Compound & Symmetry & Method & Cell volume (hexagonal axes) [Å³] & Number of formula units Z \\
\hline
AgZnIn2 & R-3m & PET-MAD-S 1.6 (machine-learned potential) & 246.5 & 3 \\